Task: estimate the MACE-MPA-0 (machine-learned potential) result for SmNiRuGe2 (space group I-4m2, no. 119).
Answer: bulk modulus K 104 GPa

Q: What does r2SCAN give for YHg (space group Pm-3m, no. 221)?
A: The bulk modulus K is 73 GPa.

Q: What does PBEsol give for MgYCuAs2 (space group P3m1, no. 156)?
A: The bulk modulus K is 76 GPa.

Task: estimate the r²SCAN+rVV10 result for CsCaGeTe3 (space group P-31m, no. 162).
Answer: bulk modulus K 24 GPa